Calculated properties

With DFT-HSE06, we obtain for a sheet of SnAt2 (two layers, parallel, At over At) a theoretical smallest direct gap of 2.226 eV.
With DFT-r2SCAN, we obtain for Co4Al3Ge [Pmmm, #47] an elastic constant (C11) of 284 GPa, an elastic constant (C12) of 130 GPa, an elastic constant (C13) of 133 GPa, an elastic constant (C22) of 348 GPa, an elastic constant (C23) of 83.6 GPa and an elastic constant (C33) of 351 GPa.